| compound | symmetry | system | method | result |
|---|---|---|---|---|
| BiCr4Se8 | R-3m | - | DFT (r2SCAN) | energy above hull 62 meV/atom; cohesive energy 3.47 eV/atom; states at Fermi level 0.38 per eV per atom; unenhanced Sommerfeld coefficient 11.6 mJ/(mol K²); density 5.58 g/cm³; formation energy with spin-orbit coupling -0.644 eV/atom |
| MoCo2Zn | Fm-3m | - | DFT (r2SCAN) | energy above hull 70 meV/atom; cohesive energy 4.10 eV/atom; states at Fermi level 0.26 per eV per atom; unenhanced Sommerfeld coefficient 2.44 mJ/(mol K²); density 9.40 g/cm³ |
| MnPd4Au3 | I4/mmm | - | DFT (r2SCAN) | energy above hull 6 meV/atom; cohesive energy 4.00 eV/atom; states at Fermi level 0.37 per eV per atom; unenhanced Sommerfeld coefficient 6.96 mJ/(mol K²); density 14.04 g/cm³; formation energy with spin-orbit coupling -0.265 eV/atom |
| Sr8MgIn2 | Immm | - | DFT (r2SCAN) | energy above hull 72 meV/atom; cohesive energy 2.09 eV/atom; states at Fermi level 0.49 per eV per atom; unenhanced Sommerfeld coefficient 12.8 mJ/(mol K²); density 3.44 g/cm³ |
| Ag2Au4Zn5 | C2/m | - | DFT (r2SCAN) | energy above hull 64 meV/atom; cohesive energy 2.56 eV/atom; states at Fermi level 0.27 per eV per atom; unenhanced Sommerfeld coefficient 6.9 mJ/(mol K²); density 12.05 g/cm³; formation energy with spin-orbit coupling -0.129 eV/atom |
| LaCoBC | P4/nmm | (100) surface, 9.3 Å film | PBEsol+DMFT | electronic heat capacity coefficient γ 18.096 mJ/(mol K²) |
| Y3MnGa3Ge2 | P-62m | - | DFT (r2SCAN) | energy above hull 61 meV/atom; cohesive energy 4.25 eV/atom; states at Fermi level 0.43 per eV per atom; unenhanced Sommerfeld coefficient 9.18 mJ/(mol K²); density 6.31 g/cm³ |
| Hf3TiMn3Ir | Pmmm | - | PBEsol+DMFT | electronic heat capacity coefficient γ 26.552 mJ/(mol K²) |